First-principles data

| formula | theory | remark | result |
|---|---|---|---|
| chromium (110)–lanthanum phosphate (010) (monazite structure) interface | r²SCAN+rVV10 with HSE06 band edges | - | Ec − EF at the interface 2.93 eV |
| Fd-3m SrPd2(100) on P63/mmc YCuO2(10-10) | r²SCAN+rVV10 with HSE06 band edges | this method failed a lab check: a barrier's change between two metals on one substrate | Ec − EF at the interface 1.94 eV; EF − Ev at the interface 1.99 eV |
| yttrium (0001)–lithium phosphate (010) (lithiophosphate structure) interface | r²SCAN+rVV10 with HSE06 band edges | - | Ec − EF at the interface 2.64 eV |
| gallium phosphide with an Al0.5Hf0.5O1.5N0.17 overlayer | r²SCAN with hybrid band edges | a learned potential made the glass; this method failed its lab check | barrier height for electrons going from GaP to Al0.5Hf0.5O1.5N0.17 1.646 eV; barrier height for holes going from GaP to Al0.5Hf0.5O1.5N0.17 1.864 eV |
| Fm-3m Ac(110) on I4/m Ba2CaWO6(112), fit 3 | r²SCAN+rVV10 with HSE06 band edges | this method failed a lab check: a barrier's change between two metals on one substrate | Ec − EF at the interface 0.194 eV; EF − Ev at the interface 4.05 eV |
| hafnium (10-11) on strontium pyrotantalate (010) | r²SCAN+rVV10 with HSE06 band edges | this method failed a lab check: a barrier's change between two metals on one substrate | Ec − EF at the interface -0.122 eV; EF − Ev at the interface 4.48 eV |
| tantalum deposited on aluminum phosphide (001) | r²SCAN with HSE06 band edges | this method failed a lab check: a barrier's change between two contacts on one III–V crystal; this method failed a lab check: a barrier's change between two nitrides or other such compounds on Si or Ge | Ec − EF at the interface 0.73 eV; EF − Ev at the interface 1.53 eV |
| Pm-3m TmMg(110) on P42/mnm TiO2(110) | r²SCAN+rVV10 with HSE06 band edges | this method failed a lab check: a barrier's change between two metals on one substrate; 4f levels left out | Ec − EF at the interface 0.353 eV; EF − Ev at the interface 3.02 eV |
| cobalt monosilicide (111) on zinc oxide (10-10) | r²SCAN+rVV10 with HSE06 band edges | this method failed a lab check: a barrier's change between two metals on one substrate | Ec − EF at the interface 0.22 eV; EF − Ev at the interface 2.30 eV |
| titanium monosilicide deposited on gallium antimonide (001) | r²SCAN with HSE06 band edges | this method failed a lab check: a barrier's change between two contacts on one III–V crystal; this method failed a lab check: a barrier's change between two nitrides or other such compounds on Si or Ge | Ec − EF at the interface 0.39 eV; EF − Ev at the interface 0.15 eV |
| Ti3Ge (110) on aluminum nitride (10-10) | r²SCAN+rVV10 with HSE06 band edges | this method failed a lab check: a barrier's change between two metals on one substrate | Ec − EF at the interface 2.16 eV; EF − Ev at the interface 3.48 eV |
| YGa on ZnTe(001) | r²SCAN with HSE06 band edges | this method failed its lab check | Ec − EF at the interface 1.12 eV; EF − Ev at the interface 0.84 eV |
| YPt2 deposited on zinc telluride (110) | r²SCAN with HSE06 band edges | this method failed its lab check | Ec − EF at the interface 1.09 eV; EF − Ev at the interface 0.87 eV |
| monolayer HfSe2 on VSe2 | r²SCAN+rVV10 with HSE06 band edges | this method failed a lab check: a barrier's change between two contacts, against spectra | Ec − EF at the interface 0.455 eV; EF − Ev at the interface 0.681 eV |
| copper (111)–calcium molybdate (001) (scheelite structure) interface | r²SCAN+rVV10 with HSE06 band edges | - | Ec − EF at the interface 0.619 eV |
| iridium (100) on lithium iodide (100) | r²SCAN+rVV10 with HSE06 band edges | this method failed a lab check: a barrier's change between two metals on one substrate | Ec − EF at the interface 2.20 eV; EF − Ev at the interface 2.77 eV |